First-principles data

Within hybrid DFT (HSE06), a Pr-for-K substitution (Pr_{K}) in KTP-type KSnO(PO4) (site 4a at 0.13 0.78 0.26) (remark: further charges may be stable; 4f levels left out) is found to have a transition level above valence band (+2/0) of 3.71 eV and a transition level below conduction band (+2/0) of 1.47 eV.
Within DFT (r2SCAN), NiPt3Sn [Pnma] is found to have a mean Bader charge (Ni) of 0.42 e, a mean Bader charge (Pt) of -0.53 e and a mean Bader charge (Sn) of 1.16 e.